DFT results

DFT (PBEsol) predicts that monoclinic Fe<sub>2</sub>La<sub>2</sub>P<sub>2</sub>N [C2/m, no. 12] has a unit cell volume of 224.7 Å³, a number of atoms in the cell of 14 and a volume per atom of 16.05 Å³.

r2SCAN meta-GGA predicts that cubic PbCuDy [F-43m, no. 216] has a volume of the unit cell of 282.0 Å³, a number of formula units Z of 4 and a volume per atom of 23.50 Å³.

DFT-LDA gives Y2Se3 [R-3m] a volume of the unit cell (hexagonal axes) of 396.9 Å³, a number of atoms in the cell of 15 and a volume per atom of 26.46 Å³.

DFT (PBE) gives monoclinic NbTi<sub>3</sub>Si<sub>8</sub> [Cm, no. 8] a volume of the conventional unit cell of 348.4 Å³ and a number of atoms in the cell of 24.

DFT (PBEsol) gives cubic PtRhScMg [F-43m, no. 216] a volume of the conventional unit cell of 251.9 Å³, a number of atoms in the cell of 16 and a volume per atom of 15.74 Å³.

vdW-DF-cx gives CdI2-type cobalt(IV) oxide a volume of the unit cell (3 atoms) of 28.31 Å³.

DFT (PBEsol) predicts that tetragonal ordered Ba<sub>0.5</sub>Sr<sub>0.5</sub>TaO<sub>3</sub> [P4/mmm, no. 123] has a cell volume of 133.1 Å³, a number of atoms in the cell of 10 and a volume per atom of 13.31 Å³.

DFT (PBEsol) gives orthorhombic AlIn<sub>2</sub>Sb<sub>3</sub> [Pmmn, no. 59] a cell volume V of 308.6 Å³, a number of atoms in the cell of 12 and a volume per atom of 25.72 Å³.